Within PBEsol, CrGa2 (P6/mmm, No. 191) is found to have a volume of the conventional unit cell (Z = 1) of 43.45 Å³ and a volume per atom of 14.48 Å³.

MgAu6Al5 (Cmmm, No. 65) was studied in r2SCAN, where its cell volume V (Z = 2) equals 390.7 Å³ and its volume per atom equals 16.28 Å³.

Within HSE06, PdAu2In (Fm-3m, No. 225) is found to have a unit cell volume of 280.9 Å³, a number of atoms in the cell of 16 and a volume per atom of 17.55 Å³.

Sc6CoRu5 (Immm) was studied in r2SCAN, where its unit cell volume equals 389.0 Å³ and its number of atoms in the cell equals 24.